Calculated properties

Formula, Symmetry, System, Functional, Remark, E_surf [J m-2]
MgCu4Sn-type NdMgNi4, -, (311)-oriented surface, r2SCAN, -, 1.6
Mg2PdGa3, P6_3/mmc, "(10-10)-oriented surface, 9.0 Å slab", HSE06, doubtful: it includes the strain energy of another functional's geometry, 0.7
Ba2SrWO6, I4/m, "(101)-oriented surface, top layer half a plane of Sr, then O", r2SCAN, -, 1.0
Mg2ZnAs2, Ibca, (011)-oriented surface, r2SCAN+rVV10, -, 0.8
ZrPdAg, I4mm, "(110) surface, 7.4 Å film", r2SCAN+SOC, -, 1.5
La2Ru, Pnma, (011) surface, r2SCAN, -, 0.8
Ta6CrRu, I4/mmm, "(100)-oriented surface, 4.5 Å slab", MACE-MPA-0 (machine-learned potential), -, 2.4
K3AgAl4O8, P2_12_12_1, (102)-oriented surface, r2SCAN+rVV10, -, 1.3
Nb7Mo2, Immm, (011) surface, r2SCAN, -, 2.7
Mg3Y3CuZn2, P-62m, "(10-10)-oriented surface, 19.2 Å slab", AM05, doubtful: it includes the strain energy of another functional's geometry, 1.5
PdZn8, I4/mmm, "(100)-oriented surface, 8.1 Å slab", PBEsol, -, 1.1
Mg2Zn3SSe4, Cm, "(010)-oriented surface, 4.0 Å slab", r2SCAN, -, 0.4
La8Ir24Ga15Al, Cmm2, (001)-oriented surface, r2SCAN, -, 1.8
ordered Ga0.75Al0.25Sb, P-43m, (110)-oriented surface, r2SCAN, -, 0.6
Ca6Ag16N, Im-3m, "(100)-oriented surface, top layer half a plane of Ca2Ag4, then 4 Ag", r2SCAN, -, 0.9
CsAlSb4, Pnma, (001)-oriented surface, r2SCAN+rVV10, -, 0.6